K4BiAsO5 in Amm2, no. 38 was studied in MACE-MPA-0 (machine-learned potential), where its volume of the unit cell (22 atoms) equals 495.5 Å³.

Within PET-OMat-S (machine-learned potential), Au2Sn in I4/mmm, no. 139 is found to have a unit cell volume of 124.1 Å³, a number of formula units Z of 2 and a volume per atom of 20.68 Å³.

Sc2AlBiO6 in R3, no. 146 was studied in SCAN, where its unit cell volume (hexagonal axes) equals 346.1 Å³ and its number of atoms in the cell equals 30.

Cs2Au2Cl5 in P-1, no. 2 was studied in rev-vdW-DF2, where its cell volume (Z = 1) equals 291.4 Å³.

LaCuTe in P-6m2, no. 187 was studied in r2SCAN+rVV10, where its conventional cell volume equals 72.91 Å³ and its number of atoms in the cell equals 3.

Within r2SCAN+D4, Pb2VO2(SeO3)2Cl in P21 is found to have a volume of the conventional unit cell (28 atoms) of 437.6 Å³ and a volume per atom of 15.63 Å³.

YPt2Ge2 in I4/mmm, no. 139 was studied in HSE06, where its volume of the unit cell equals 184.3 Å³ and its number of atoms in the cell equals 10.

Within r2SCAN+rVV10, In2Se3 in R-3c, no. 167 is found to have a volume of the unit cell (hexagonal axes) of 766.8 Å³ and a number of formula units Z of 6.

Within r2SCAN, Cs2CuF8 in C2/m, no. 12 is found to have a cell volume V of 403.3 Å³ and a number of atoms in the cell of 22.

Within PET-MAD-S 1.6 (machine-learned potential), AuInSSe in R3m, no. 160 is found to have a unit-cell volume (hexagonal axes) of 254.2 Å³ and a number of atoms in the cell of 12.

Within MACE-MPA-0 (machine-learned potential), Ge5S2SeTe2 in Cm, no. 8 is found to have a conventional cell volume of 501.3 Å³, a number of atoms in the cell of 20 and a volume per atom of 25.07 Å³.

Cs2Li2MgZnS4 in C222, no. 21 was studied in HSE06, where its volume of the unit cell equals 483.9 Å³ and its number of formula units Z equals 2.

CsNaFeBr4 in P-1, no. 2 was studied in r2SCAN+U+rVV10, where its conventional cell volume (Z = 2) equals 463.0 Å³.

Within r2SCAN, ZnGaGeN3 in Pna21, no. 33 is found to have a unit cell volume (48 atoms) of 544.8 Å³.

Within HSE06, KAlH4 in I41/a, no. 88 is found to have a unit cell volume (24 atoms) of 368.4 Å³.

Within LDA, KNaCdSe2 in I-4m2, no. 119 is found to have a unit cell volume (Z = 2) of 255.1 Å³ and a volume per atom of 25.51 Å³.